DFT results

When the a-Ta$_{0.8}$Sc$_{0.2}$O$_{1.97}$N$_{0.22}$–4H-SiC interface is calculated with DFT (r2SCAN) (remark: a learned potential made the glass), the insulator mass density ρ is 6.747 g/cm³ and the optical permittivity of the dielectric is 4.336.